Computed values

1. MoN2Ti (space group Imm2): r2SCAN+rVV10 V/N 9.8 A^3/atom
2. NaCl-type strontium telluride: r2SCAN electronic dielectric constant 5.31, lowest optical phonon frequency at Γ 117 cm⁻¹, highest vibrational frequency 164 cm⁻¹